First-principles data

Ti6Sn2Si (P-62m, #189) / r2SCAN / incompressibility 121 GPa